First-principles data

With r²SCAN+rVV10, we obtain for La6As2PS3 (C2/m) a formation energy relative to the convex hull of 4 meV per atom, an E_coh per atom of 5.87 eV per atom, a total density of states (TDOS) at EF of 0.36 per eV per atom, a bare linear specific-heat coefficient γb of 10.2 mJ/(mol K²) and a crystallographic density Dx of 5.68 g/cc. When AlZr (Cmcm) is measured, the density is 5.022 g/cm³ (X-ray density). Calculations on CrB-type AlZr with r²SCAN yield a formation energy relative to the convex hull of 22 meV per atom, an E_coh per atom of 5.16 eV per atom, a total density of states (TDOS) at EF of 0.58 per eV per atom, a bare linear specific-heat coefficient γb of 2.74 mJ/(mol K²) and a crystallographic density Dx of 5.00 g/cc.